DFT results

DFT-PBEsol run on PtCu3 [Pm-3m], -0.75% biaxial strain in the (111) plane finished: volume = 12.2 Å³ per atom